Formula, Space group, Theory, Result
BiCu2O3, C2/m, r2SCAN+U, O 2p orbital occupancy per atom 5.1; band center ε_2p − E_F of occupied O states -4.05 eV
Y2Au3Sn, Pmm2, r2SCAN meta-GGA, Sn 5p orbital occupancy per atom 3.1; band center ε_5p − E_F of occupied Sn states -3.05 eV
C18H12CrN3O2, P-1, r2SCAN+rVV10, C 2p orbital occupancy per atom 2.7; normalized first moment of the occupied C 2p projected density of states about the VBM -5.48 eV; O 2p orbital occupancy per atom 4.7; normalized first moment of the occupied O 2p projected density of states about the VBM -4.32 eV
H5IO6, P21/c, r2SCAN+rVV10, H 1s orbital occupancy per atom 0.3; normalized first moment of the occupied H 1s projected density of states about the VBM -6.30 eV; I 5p orbital occupancy per atom 1.6; normalized first moment of the occupied I 5p projected density of states about the VBM -6.60 eV; O 2p orbital occupancy per atom 4.9; normalized first moment of the occupied O 2p projected density of states about the VBM -2.59 eV
Ta2Rh3Zn, P-3m1, r2SCAN meta-GGA, Ta 5d orbital occupancy per atom 3.9; band center ε_5d − E_F of occupied Ta states -3.28 eV; Rh 4d orbital occupancy per atom 8.3; band center ε_4d − E_F of occupied Rh states -3.48 eV; Zn 3d orbital occupancy per atom 10; band center ε_3d − E_F of occupied Zn states -7.53 eV
Cs2KNaSn4, Cmcm, r2SCAN meta-GGA, Sn 5p orbital occupancy per atom 3.0; normalized first moment of the occupied Sn 5p projected density of states about the VBM -1.40 eV
Cs2TlInCl4, P2/m, r2SCAN+rVV10, Cs 5p orbital occupancy per atom 6.0; normalized first moment of the occupied Cs 5p projected density of states about the VBM -7.52 eV; Tl 6s orbital occupancy per atom 1.9; normalized first moment of the occupied Tl 6s projected density of states about the VBM -3.70 eV; Tl 6p orbital occupancy per atom 0.7; In 5s orbital occupancy per atom 1.9
La4AlSnO, Cmcm, r2SCAN meta-GGA, La 5d orbital occupancy per atom 1.9; band center ε_5d − E_F of occupied La states -1.90 eV; La 4f orbital occupancy per atom 0.1; band center ε_4f − E_F of occupied La states -2.02 eV; Al 3p orbital occupancy per atom 2.2; band center ε_3p − E_F of occupied Al states -1.13 eV
Ba2Ir2InSn3, Cm, r2SCAN meta-GGA, In 5p orbital occupancy per atom 2.3; band center ε_5p − E_F of occupied In states -2.76 eV; Sn 5s orbital occupancy per atom 1.5; band center ε_5s − E_F of occupied Sn states -7.42 eV; Sn 5p orbital occupancy per atom 2.9; band center ε_5p − E_F of occupied Sn states -2.88 eV
Nb2Zn3Ga3, Pmmm, r2SCAN meta-GGA, Nb 4d orbital occupancy per atom 4.9; band center ε_4d − E_F of occupied Nb states -2.88 eV; Zn 3d orbital occupancy per atom 9.9; band center ε_3d − E_F of occupied Zn states -8.17 eV; Ga 4s orbital occupancy per atom 1.1; band center ε_4s − E_F of occupied Ga states -7.71 eV
Ba4SbP2, I-42d, r2SCAN+rVV10, P 3p orbital occupancy per atom 4.8; band center ε_3p − E_F of occupied P states -0.74 eV
Sc2AuGa, P4/mmm, r2SCAN meta-GGA, Sc 3d orbital occupancy per atom 1.9; band center ε_3d − E_F of occupied Sc states -2.23 eV; Au 5d orbital occupancy per atom 9.6; band center ε_5d − E_F of occupied Au states -5.23 eV; Ga 4s orbital occupancy per atom 1.3; band center ε_4s − E_F of occupied Ga states -6.60 eV
Ti5Fe4Sb4, R3m, r2SCAN meta-GGA, Ti 3d orbital occupancy per atom 3.0; band center ε_3d − E_F of occupied Ti states -1.93 eV; Fe 3d orbital occupancy per atom 7.0; band center ε_3d − E_F of occupied Fe states -1.92 eV; Sb 5s orbital occupancy per atom 1.5; band center ε_5s − E_F of occupied Sb states -10.58 eV
SrAuCd, Pnma, r2SCAN meta-GGA, Au 5d orbital occupancy per atom 9.8; band center ε_5d − E_F of occupied Au states -4.65 eV; Cd 4d orbital occupancy per atom 10; band center ε_4d − E_F of occupied Cd states -9.11 eV
ZrCu4Al, P6/mmm, r2SCAN meta-GGA, Zr 4d orbital occupancy per atom 3.2; band center ε_4d − E_F of occupied Zr states -2.25 eV; Cu 3d orbital occupancy per atom 9.7; band center ε_3d − E_F of occupied Cu states -3.28 eV; Al 3p orbital occupancy per atom 2.8; band center ε_3p − E_F of occupied Al states -3.43 eV
IrPdZnGa, P4mm, r2SCAN meta-GGA, Ga 4s orbital occupancy per atom 1.1; band center ε_4s − E_F of occupied Ga states -8.30 eV; Ga 4p orbital occupancy per atom 2.3; band center ε_4p − E_F of occupied Ga states -4.94 eV